Simulation summary

Q: What does DFT (r2SCAN) give for Mn₃Y₂Si₅ (space group Cm)?
A: The electron occupation of the 4d subshell per yttrium atom is 2.3, the barycentre of the filled part of the Y 4d band referenced to the Fermi energy is -2.95 eV, the electron occupation of the 3d subshell per manganese atom is 6.0, the barycentre of the filled part of the Mn 3d band referenced to the Fermi energy is -2.21 eV, the electron occupation of the 3p subshell per silicon atom is 2.9 and the barycentre of the filled part of the Si 3p band referenced to the Fermi energy is -3.74 eV.